With r2SCAN, with faces that a learned potential relaxed and DFT didn't, we obtain for monoclinic BaAlO(BO3) (space group No. 15) a nanoparticle formation energy ΔEf at a size of 5 nm, using slab models relaxed only with a machine-learned interatomic potential of -3.018 eV per atom.
With r2SCAN, with faces that a learned potential relaxed and DFT didn't, we obtain for Eu3O4Br (space group P4/mmm) a nanoparticle formation energy ΔEf at a size of 5 nm, using slab models relaxed only with a machine-learned interatomic potential of -2.801 eV per atom.
With r2SCAN, with faces that a learned potential relaxed and DFT didn't, we obtain for trigonal Y5I (space group No. 164) (face: (0 0 1)) a nanoparticle formation energy ΔEf at a size of 5 nm, using slab models relaxed only with a machine-learned interatomic potential of -0.065 eV per atom.